| crystal | space group | theory | remark | result |
|---|---|---|---|---|
| TiNb₂HfC₄ | P2/m | vdW-DF | - | volume of the unit cell (8 atoms) 93.33 Å³ |
| AlAsO₄ | I4₁md | r²SCAN | - | volume of the unit cell 215.1 Å³; number of formula units Z 4; volume per atom 8.960 Å³ |
| Nb₂LiCsO₆ | R3 | MACE-MPA-0+D3(BJ) (machine-learned potential) | - | volume of the unit cell (hexagonal axes) 529.3 Å³; number of formula units Z 3 |
| Ni₂Fe₂Co₃Mn | P-4m2 | r²SCAN | not the ground state; doubtful | volume of the unit cell (Z = 1) 91.11 Å³ |
| LiCN | R3m | PBEsol | - | volume of the unit cell (hexagonal axes, Z = 3) 126.2 Å³ |
| RuV₃Sc₂ | R-3m | PBEsol | - | volume of the unit cell (hexagonal axes) 286.7 Å³; number of atoms in the cell 18 |
| HfGeO₄ | C2 | r²SCAN | - | volume of the unit cell (144 atoms) 1495 Å³ |
| Ca₂SeS | R-3m | r²SCAN+rVV10 | - | volume of the unit cell (hexagonal axes) 291.4 Å³; number of formula units Z 3 |
| Fe2CoGe | F-43m | r²SCAN | - | volume of the unit cell (Z = 4) 184.3 Å³; volume per atom 11.52 Å³ |
| CdNaP | P4/nmm | LDA | - | volume of the unit cell 124.0 Å³; number of atoms in the cell 6 |
| Al₂InP₂Sb | Imm2 | PET-OMat-S (machine-learned potential) | - | volume of the unit cell (Z = 2) 304.4 Å³; volume per atom 25.37 Å³ |
| Rh₄InS₈ | F-43m | r²SCAN | - | volume of the unit cell (Z = 4) 1031 Å³ |